Calculated properties

LaTe2S [Cmcm] was studied in r²SCAN+rVV10, where its ωp (maximum over directions) equals 4.58 eV and its plasma frequency spread Δωp (max − min) equals 4.04 eV.